Simulation summary

VRu8 [I4/mmm] was studied in PBEsol, where its unit cell volume equals 240.4 Å³ and its number of atoms in the cell equals 18.
Within r2SCAN+rVV10, orthorhombic K2BrClF2 [#63] is found to have a unit cell volume of 720.2 Å³ and a number of atoms in the cell of 24.